Computed values

Within ensemble Monte Carlo (on r2SCAN's valleys corrected by HSE06), InAlP2 (space group P-4m2) (bands: hse06, direction: fastest, kelvin: 300, field: 100, length: 50) is found to have a Monte Carlo electron mobility along the field of 640 cm² V⁻¹ s⁻¹.